Simulation summary

PET-MAD-S 1.6 (machine-learned potential) predicts that RbF in R3m has a unit cell volume (hexagonal axes) of 266.9 Å³ and a number of atoms in the cell of 12. r2SCAN gives ordered CsLi2P0.5Sb0.5 in Pmm2, no. 25 a unit cell volume (8 atoms) of 228.7 Å³. r2SCAN predicts that NiAgSn6 in P3 has a unit cell volume of 582.1 Å³, a number of atoms in the cell of 24 and a volume per atom of 24.25 Å³. LDA predicts that KInP2S6 in Imm2, no. 44 has a unit cell volume of 442.7 Å³, a number of formula units Z of 2 and a volume per atom of 22.13 Å³. PBEsol predicts that anatase-type tin dioxide has a unit cell volume (12 atoms) of 164.0 Å³. r2SCAN gives KAlTe2 in I-42d a unit cell volume of 581.8 Å³ and a number of atoms in the cell of 16. r²SCAN+rVV10 predicts that SrGe2As2 in P42mc, no. 105 has a unit cell volume (20 atoms) of 500.4 Å³ and a volume per atom of 25.02 Å³. PBEsol gives wurtzite mercury telluride a unit cell volume (Z = 2) of 138.0 Å³ and a volume per atom of 34.51 Å³. r²SCAN+U gives Cd2FePuO6 in R-3, no. 148 a unit cell volume (hexagonal axes, 30 atoms) of 383.4 Å³ and a volume per atom of 12.78 Å³. PBE gives sodium bismuth sulfide (NaBiS2) in R-3m, no. 166 a unit cell volume (hexagonal axes, Z = 3) of 293.3 Å³. r²SCAN+D3(BJ) predicts that HfVInC in P-3m1 has a unit cell volume of 122.5 Å³ and a number of formula units Z of 2. r²SCAN+rVV10 gives TiHfTaSe6 in P3m1, no. 156 a unit cell volume of 207.8 Å³ and a number of atoms in the cell of 9. r2SCAN gives Pa5N7Te3 in P4/nmm, no. 129 a unit cell volume of 564.6 Å³ and a number of atoms in the cell of 30. r2SCAN predicts that TaW3 in R-3m, no. 166 has a unit cell volume (hexagonal axes, Z = 3) of 195.6 Å³. r²SCAN+rVV10 gives VSbS3 in Pnma, no. 62 a unit cell volume of 411.4 Å³ and a number of atoms in the cell of 20. MACE-MPA-0 (machine-learned potential) gives MoFeCoGe in F-43m, no. 216 a unit cell volume of 200.2 Å³, a number of atoms in the cell of 16 and a volume per atom of 12.51 Å³.